Calculated properties

| crystal | symmetry | method | theoretical energy gap [eV] |
|---|---|---|---|
| Sr3UO6 | P2_1/c | r2SCAN+U | 2.75 |
| MgHgTeSe | Pm | HSE12s | 1.21 |
| MnFeZn2 | Cmmm | r2SCAN meta-GGA | 0.00 |
| Mg2STe | P3m1 | DSH | 2.90 |